* In2Ag3Au3Sb2 (P21/m), superlattice period 2 + 2: PET-OMAD-S (machine-learned potential) (remark: doubtful: it relaxed to a cell whose proportions differ from the given one's by over 8%) B0 84 GPa
* Nb2O2(Se2O5)(SeO3)2 (Pc), O vacancy, Wyckoff 2a (0.59, 0.1, 0.33), at the chemical potential limit that most favors the defect: r²SCAN with HSE06 band edges (remark: further charges may be stable) formation energy (charge +2, Fermi level at VBM) -2.93 eV, formation energy (charge +1, Fermi level at VBM) -0.98 eV, formation energy (charge 0, Fermi level at VBM) 0.93 eV
* YCo4B (P6/mmm): DFT-r2SCAN B0 165 GPa
* Fe3Co (I4/mmm): DFT-r2SCAN shear modulus μ 104 GPa, Young's modulus 265 GPa, ν 0.28, theoretical density 8.21 g/cc, inverse volume compressibility 199 GPa, AU 0.40
* Sr2Au6ZnSn (C2/m): DFT-r2SCAN average volume per atom 24.1 Å^3/atom
* perovskite CuSeO3 (Pnma), (110)-oriented surface, terminated by O over Se, O, O and 2 Cu: DFT-r2SCAN site-projected magnetic moment of the outermost Cu atoms 0.62 μB
* SrAg5F8 (I-4m2): r²SCAN shifted to the HSE06 gap computed offset of the absorption onset above the band gap 0.05 eV, direct absorption onset at α = 10 μm⁻¹ 1.07 eV, ideal solar cell efficiency η (thickness L = 0.5 μm, direct absorption) 29.2 %
* K2PtTe2 (Immm): r²SCAN+rVV10 shifted to the HSE06 gap refractive index along the a axis at 589 nm 3.64, nb(589 nm) 2.18, real part of the refractive index for E ∥ c at 589 nm 2.96
* Ag3ZnAl2 (Pmmn): DFT-r2SCAN real relative permittivity (n² − k²) at 633 nm -11, imaginary permittivity ε″ at 633 nm 28
* GeP (P-3m1), nanosheet, 3-layer stack: DFT (LDA) cleaving energy 0.51 J/m2
* Li2SO4 (Cmcm): DFT-r2SCAN distance to the convex hull 35 meV/atom, cohesive energy of the solid 4.50 eV per atom, theoretical density 2.69 g/cc; vs lab value: Li2SO4 (monoclinic, P21/c): density = 2.21 g/cm³ (298 K)
* Mg3Ir3Ga2 (Immm): DFT-r2SCAN spectral reflectance R(λ) at 450 nm 47 %, spectral reflectance R(λ) at 550 nm 51 %, spectral reflectance R(λ) at 633 nm 54 %, spectral reflectance R(λ) at 650 nm 56 %
* Mg2Cd3S4Se (R3m): DFT-PBEsol enthalpy of formation -0.92 eV per atom
* Sn3Te4 (R-3m): r²SCAN+rVV10 computed monolayer energy gap 0.00 eV
* CaAuAs (P-6m2), [1-100] axis strained uniaxially by -1.2%: DFT-r2SCAN reflectivity R(λ = 589 nm) 41.27 %, refractive index n (λ = 589 nm) 3.889, extinction coefficient at 589 nm 1.608, refractive index n (λ = 193 nm) 1.597, extinction coefficient at 193 nm 1.434
* orthorhombic Bi2Se3 (Pnma): r²SCAN+rVV10 shifted to the HSE06 gap n∞ 3.88, ε_inf 15.1, refractive index n (λ = 589 nm) 5.20, birefringence in the long-wavelength limit 0.466, 589 nm birefringence 1.065, direct absorption onset at α = 1 μm⁻¹ 1.63 eV; vs lab value: Bi2Se3 (phase not stated): electronic permittivity = 29 (in the basal plane, 15 K, infrared reflectance)